First-principles data

Within HSE06 + spin-orbit coupling, holes in the valence band of Ca$_{2}$AgScTe$_{4}$ (P2/m) is found to have a S (900 K, doping 1e+18 cm⁻³) of 265 μV K⁻¹, a S (900 K, doping 1e+19 cm⁻³) of 393 μV K⁻¹, a S (900 K, doping 1e+20 cm⁻³) of 218 μV K⁻¹ and a S (900 K, doping 1e+21 cm⁻³) of 91 μV K⁻¹.
Conduction-band electrons in CdIn$_{2}$GeN$_{4}$ (I-42m) was studied in HSE06 + spin-orbit coupling, where its S (900 K, doping 1e+18 cm⁻³) equals -367 μV K⁻¹, its S (900 K, doping 1e+19 cm⁻³) equals -184 μV K⁻¹ and its S (900 K, doping 1e+20 cm⁻³) equals -64 μV K⁻¹.
Within HSE06 + spin-orbit coupling, holes in Cs3(NH3)4F3 (I-43d) (remark: The holes are so heavy that they may hop rather than move in bands, which the calculation assumes) is found to have a S (900 K, doping 1e+18 cm⁻³) of 840 μV K⁻¹, a S (900 K, doping 1e+19 cm⁻³) of 641 μV K⁻¹, a S (900 K, doping 1e+20 cm⁻³) of 442 μV K⁻¹ and a S (900 K, doping 1e+21 cm⁻³) of 242 μV K⁻¹.
Within r²SCAN + spin-orbit coupling, conduction-band electrons in Ag$_{2}$MgSnS$_{4}$ (I-4) is found to have a S (900 K, doping 1e+18 cm⁻³) of -446 μV K⁻¹, a S (900 K, doping 1e+19 cm⁻³) of -254 μV K⁻¹ and a S (900 K, doping 1e+20 cm⁻³) of -101 μV K⁻¹.
Conduction-band electrons in Wadsley–Roth Nb$_{9}$VO$_{25}$ was studied in HSE06 + spin-orbit coupling, where its S (900 K, doping 1e+18 cm⁻³) equals -680 μV K⁻¹, its S (900 K, doping 1e+19 cm⁻³) equals -482 μV K⁻¹, its S (900 K, doping 1e+20 cm⁻³) equals -285 μV K⁻¹ and its S (900 K, doping 1e+21 cm⁻³) equals -111 μV K⁻¹.
Holes in the valence band of Bi$_{2}$ZnO$_{4}$ (C2/m) was studied in r²SCAN + spin-orbit coupling, where its S (900 K, doping 1e+18 cm⁻³) equals 715 μV K⁻¹, its S (900 K, doping 1e+19 cm⁻³) equals 517 μV K⁻¹, its S (900 K, doping 1e+20 cm⁻³) equals 323 μV K⁻¹ and its S (900 K, doping 1e+21 cm⁻³) equals 156 μV K⁻¹.
Holes in the valence band of YAgZnF$_{6}$ (P-31c) was studied in r²SCAN + spin-orbit coupling (remark: The holes are so heavy that they may hop rather than move in bands, which the calculation assumes), where its S (900 K, doping 1e+18 cm⁻³) equals 869 μV K⁻¹, its S (900 K, doping 1e+19 cm⁻³) equals 670 μV K⁻¹, its S (900 K, doping 1e+20 cm⁻³) equals 472 μV K⁻¹ and its S (900 K, doping 1e+21 cm⁻³) equals 272 μV K⁻¹.
Holes in the valence band of YScTeO$_{6}$ (P-31c) was studied in r²SCAN + spin-orbit coupling (remark: The holes are so heavy that they may hop rather than move in bands, which the calculation assumes), where its S (900 K, doping 1e+18 cm⁻³) equals 895 μV K⁻¹, its S (900 K, doping 1e+19 cm⁻³) equals 697 μV K⁻¹, its S (900 K, doping 1e+20 cm⁻³) equals 499 μV K⁻¹ and its S (900 K, doping 1e+21 cm⁻³) equals 300 μV K⁻¹.
Conduction-band electrons in wurtzite BeS was studied in HSE06 + spin-orbit coupling, where its S (900 K, doping 1e+18 cm⁻³) equals -618 μV K⁻¹, its S (900 K, doping 1e+19 cm⁻³) equals -421 μV K⁻¹, its S (900 K, doping 1e+20 cm⁻³) equals -242 μV K⁻¹ and its S (900 K, doping 1e+21 cm⁻³) equals -150 μV K⁻¹.
Within HSE06 + spin-orbit coupling, holes in the valence band of C$_{2}$H$_{10}$Li$_{2}$N$_{2}$O$_{8}$S$_{2}$ (C2/c) (remark: The holes are so heavy that they may hop rather than move in bands, which the calculation assumes) is found to have a S (900 K, doping 1e+18 cm⁻³) of 913 μV K⁻¹, a S (900 K, doping 1e+19 cm⁻³) of 715 μV K⁻¹, a S (900 K, doping 1e+20 cm⁻³) of 517 μV K⁻¹ and a S (900 K, doping 1e+21 cm⁻³) of 318 μV K⁻¹.
Conduction-band electrons in Ba$_{2}$MoO$_{3}$F$_{4}$ (Cc) was studied in r²SCAN + spin-orbit coupling, where its S (900 K, doping 1e+18 cm⁻³) equals -792 μV K⁻¹, its S (900 K, doping 1e+19 cm⁻³) equals -594 μV K⁻¹, its S (900 K, doping 1e+20 cm⁻³) equals -395 μV K⁻¹ and its S (900 K, doping 1e+21 cm⁻³) equals -198 μV K⁻¹.
Within r²SCAN + spin-orbit coupling, conduction-band electrons in PbZrO$_{3}$ (Cm) is found to have a S (900 K, doping 1e+18 cm⁻³) of -534 μV K⁻¹, a S (900 K, doping 1e+19 cm⁻³) of -337 μV K⁻¹ and a S (900 K, doping 1e+20 cm⁻³) of -159 μV K⁻¹.
Holes in Ag3SnP7 (P21/m) was studied in HSE06 + spin-orbit coupling, where its S (900 K, doping 1e+18 cm⁻³) equals 625 μV K⁻¹, its S (900 K, doping 1e+19 cm⁻³) equals 478 μV K⁻¹, its S (900 K, doping 1e+20 cm⁻³) equals 285 μV K⁻¹ and its S (900 K, doping 1e+21 cm⁻³) equals 117 μV K⁻¹.
Holes in the valence band of langasite-type Ba$_{3}$Zn$_{3}$(TeO$_{6}$)(PO$_{4}$)$_{2}$ was studied in r²SCAN + spin-orbit coupling, where its S (900 K, doping 1e+18 cm⁻³) equals 792 μV K⁻¹, its S (900 K, doping 1e+19 cm⁻³) equals 594 μV K⁻¹, its S (900 K, doping 1e+20 cm⁻³) equals 396 μV K⁻¹ and its S (900 K, doping 1e+21 cm⁻³) equals 198 μV K⁻¹.
Conduction-band electrons in Zr$_{2}$TiPd$_{4}$As$_{4}$ (Pm) was studied in r²SCAN + spin-orbit coupling (remark: The undoped crystal's own electrons and holes change the coefficient by 10 μV/K or more up to 10²¹ per cm³ at 300 K, up to 10²¹ at 600 K and up to 10²¹ at 900 K, and the second set's often at heavier doping and lower temperature too. Those values, of which some even have their sign reversed, hang on the overlap, and on giving electrons and holes the same relaxation time. r2SCAN can close a real gap. HSE06 gives these bands no gap), where its S (900 K, doping 1e+18 cm⁻³) equals 6 μV K⁻¹, its S (900 K, doping 1e+19 cm⁻³) equals 6 μV K⁻¹, its S (900 K, doping 1e+20 cm⁻³) equals 3 μV K⁻¹ and its S (900 K, doping 1e+21 cm⁻³) equals -20 μV K⁻¹.
Within HSE06 + spin-orbit coupling, electrons in InAl2As3 (Cc) is found to have a S (900 K, doping 1e+18 cm⁻³) of -616 μV K⁻¹, a S (900 K, doping 1e+19 cm⁻³) of -420 μV K⁻¹, a S (900 K, doping 1e+20 cm⁻³) of -237 μV K⁻¹ and a S (900 K, doping 1e+21 cm⁻³) of -109 μV K⁻¹.